{"formula": "MgHfIrPd", "sg": "F-43m", "xc": "r2SCAN", "average Bader charge of Mg [e]": 1.60, "average Bader charge of Hf [e]": 1.76, "average Bader charge of Ir [e]": -2.16, "average Bader charge of Pd [e]": -1.21}
{"formula": "Hf3ZrO8", "sg": "P1", "case": "Nb on Hf's site, site 1a at 0 0.5 0.44", "xc": "r²SCAN with HSE06 band edges", "E_rel (h⁺ capture at q = 0) [eV]": 0.89, "⟨ħω⟩ (h⁺ capture, initial q = 0) [meV]": 74, "HR factor S, lower limit (h⁺ capture, charge state 0)": 11.9, "PL peak position for radiative hole capture by the 0 charge state [eV]": 2.86, "full width at half maximum of the emission band at 300 K for hole capture at charge 0 [eV]": 0.64}